formula  space group  functional  result
gamma-LiBO2  -  r2SCAN+rVV10  unit cell volume (Z = 4) 113.3 Å³; volume per atom 7.080 Å³
MnPd7Ge2  I4/mmm  r²SCAN  unit cell volume 316.2 Å³; number of atoms in the cell 20; volume per atom 15.81 Å³
Ta5W3  Im-3m, #229  r2SCAN+D3(BJ)-ATM+SOC  unit cell volume 271.5 Å³; number of atoms in the cell 16; volume per atom 16.97 Å³
Zn8S6TeSe  Pm, #6  PBEsol  unit cell volume 329.6 Å³; number of formula units Z 1
Hf2SnO6  P-3m1  PBEsol  unit cell volume 96.34 Å³; number of atoms in the cell 9
LuPtCu4  F-43m  PBEsol  unit cell volume 328.4 Å³; number of formula units Z 4
Ba2PtCu  P2_1/m, #11  HSE06  unit cell volume (Z = 2) 253.8 Å³
alpha-Ca  -  PBEsol  unit cell volume (4 atoms) 162.3 Å³; volume per atom 40.58 Å³
ZrIrSn  P-62c, #190  PBE  unit cell volume (Z = 6) 350.3 Å³
KGd2Cl4  C2/m, #12  r²SCAN  unit cell volume 756.8 Å³; number of atoms in the cell 28
Au5Ag4Al  P4/mmm, #123  r²SCAN  unit cell volume (Z = 1) 171.1 Å³
TiSn2S4Se2  Cm  rev-vdW-DF2  unit cell volume 419.6 Å³; number of atoms in the cell 18